Simulation summary

| Crystal | Space group | Method | Result |
|---|---|---|---|
| ZrSeS | P3m1, trigonal | r2SCAN+rVV10 | unit cell volume 72.69 Å³; number of atoms in the cell 3; volume per atom 24.23 Å³ |
| MoFeCuMg | P4mm, tetragonal | DFT-PBEsol | unit cell volume 55.77 Å³; number of formula units Z 1; volume per atom 13.94 Å³ |